First-principles data

r2SCAN+rVV10 run on CuAuAl2Te4 (I-42m), element: Cu finished: vdW-corrected r2SCAN ω_min over optical modes at Γ and cell-doubling modes = 22 1/cm